First-principles data

According to r²SCAN, Cu2AuGe (space group Pnma) has a calculated SOC-corrected band gap of 0.00 eV.